- inverse perovskite Sr3GeO [Pnma, #62], O vacancy (V_O): r2SCAN+rVV10 with HSE06 band edges (remark: further charges may be stable) 0–0 transition energy for hole capture starting from charge state 0 0.41 eV, E_rel (h⁺ capture at q = 0) 0.22 eV, mean energy of the phonons coupled to hole capture by a centre of charge 0 23 meV, lower-bound Huang-Rhys factor for capture of a hole by the defect with charge 0 9.4, ΔEb (classical, nonradiative hole capture, q = 0) 0.04 eV